First-principles data

Within r2SCAN+rVV10, Se₃SiTl (R-3, rhombohedral) is found to have a formation energy of -0.37 eV per atom. hexagonal WN(10-10)/defect chalcopyrite ZnAl₂Te₄(100) was studied in r2SCAN+rVV10 with HSE06 band edges (remark: this method failed a lab check: a barrier's change between two metals on one substrate), where its electron barrier equals 0.65 eV and its hole barrier equals 1.54 eV. Within r2SCAN, Ca2Pt3Al9 (Cmcm) is found to have a permittivity at 633 nm (ε1) of 19 and a permittivity at 633 nm (ε2) of 24. Within r2SCAN, Pd2Ag5 (C2/c) is found to have a density of states within about 0.4 eV of the Fermi level of 0.269 states/eV per atom. Within r2SCAN, F₇Fr₃Mg₂ (I4/mmm, tetragonal) is found to have a mean Bader charge (Fr) of 0.92 e, a mean Bader charge (Mg) of 1.80 e and a mean Bader charge (F) of -0.91 e. Within r2SCAN, Ba₂GaZn₇ (P-4m2, tetragonal) is found to have an interband ε2 (3 eV) of 8.8 and an interband ε2 (5 eV) of 4.4. Mg2RhIn3 (Pmma) was studied in r2SCAN, where its mean Bader basin volume (Mg) equals 7.5 Å³, its mean Bader basin volume (Rh) equals 25.8 Å³ and its mean Bader basin volume (In) equals 28.5 Å³. InRh₂Ti (Fm-3m, cubic) was studied in SG4, where its lowest optical phonon at the zone centre (negative if imaginary) equals 145.2 cm⁻¹. Within r2SCAN, AlGePd₆ (P4/mmm, tetragonal) is found to have a quadrupole coupling size (Ge) of 3.74 MHz and a highest NQR line (Ge) of 0.624 MHz. Within r2SCAN, MoTi₂Zn₃ (P4/mmm, tetragonal) (remark: doubtful) is found to have a phonon-limited resistivity at 300 K of 24.0 μΩ cm. Ba₆OPd₃ (Cmc2₁, orthorhombic) was studied in r2SCAN, where its magnetisation equals 0.027 T and its spin polarisation at Fermi level equals -14 %. AgAuIn₂O₄ (P-6m2, hexagonal) was studied in HSE06 + SOC, where its undoped Seebeck coefficient (a, 600 K) equals 18 μV/K, its undoped Seebeck coefficient (a, 900 K) equals 15 μV/K, its undoped Seebeck coefficient (c, 600 K) equals -534 μV/K and its undoped Seebeck coefficient (c, 900 K) equals -377 μV/K. AlPdZr (P-62m, hexagonal) was studied in r2SCAN, where its permittivity at 633 nm (ε1) equals 1.2 and its permittivity at 633 nm (ε2) equals 29. Within r2SCAN, PdRhTi₂ (P4/mmm, tetragonal) (remark: metallic, and in good metals electrons carry most of the heat) is found to have a bulk over shear modulus of 2.91, a longitudinal sound speed of 5.66 km/s, a transverse sound speed of 2.75 km/s, a mean sound speed of 3.09 km/s, a Debye temperature of 372 K and a minimum lattice thermal conductivity of 1.0 W/(m K). Within r2SCAN+rVV10, SrRhBi (P21/m) is found to have a reflectance (450 nm) of 40 %, a reflectance (550 nm) of 48 %, a reflectance (633 nm) of 49 % and a reflectance (650 nm) of 49 %. Within r2SCAN+U+rVV10 shifted to the HSE06 gap, (H3O)Fe(AsF6)2F (Pnma) is found to have a refractive index at 589 nm (along a) of 1.45, a refractive index at 589 nm (along b) of 1.47 and a refractive index at 589 nm (along c) of 1.47. C₉H₁₀NO₉Sm (P-1, triclinic) was studied in r2SCAN+rVV10, where its mean Bader basin volume (N) equals 13.4 Å³, its mean Bader basin volume (H) equals 4.1 Å³, its mean Bader basin volume (Sm) equals 14.7 Å³, its mean Bader basin volume (C) equals 7.9 Å³ and its mean Bader basin volume (O) equals 16.4 Å³. Within GW (G0W0 from PBE), Be₃HgS₂Se₂ (Pmm2, orthorhombic) (biaxially strained by -1.6% in the (001) plane) is found to have a computed band gap of 2.30 eV. Within r2SCAN+rVV10 with independent particles and HSE06's gap, MnInAlS4 (R3m) is found to have an electronic permittivity by independent particles of 5.65 and an absorption coefficient at 589 nm of 0.06 per μm. InP₂S₃Y₆ (C2/m, monoclinic) was studied in r2SCAN, where its reflectance (450 nm) equals 29 %, its reflectance (550 nm) equals 30 %, its reflectance (633 nm) equals 35 % and its reflectance (650 nm) equals 37 %. Within SevenNet-l3i5 (machine-learned potential), Hf₄Ni₃Zn (P4/mmm, tetragonal) is found to have a bulk modulus of 141 GPa. P-type carriers in NaNbO₆Sr₃ (R-3c, rhombohedral) was studied in r2SCAN + SOC, where its Seebeck coefficient at 900 K (doping 1e+18 per cm³) equals 859 μV/K, its Seebeck coefficient at 900 K (doping 1e+19 per cm³) equals 661 μV/K, its Seebeck coefficient at 900 K (doping 1e+20 per cm³) equals 462 μV/K and its Seebeck coefficient at 900 K (doping 1e+21 per cm³) equals 266 μV/K. amorphous In68Ga20Zn12 oxide was studied in r2SCAN+rVV10 (remark: a learned potential made the glass), where its density equals 6.548 g/cm³, its Young's modulus equals 112.904 GPa, its mean coordination of the cations equals 5.293, its mean bond length equals 2.099 Å and its formation energy equals -1.809 eV/atom. As₂BeGaK (C2/m, monoclinic) was studied in HSE06, where its computed least direct gap equals 1.51 eV and its computed band gap with spin-orbit coupling equals 1.45 eV.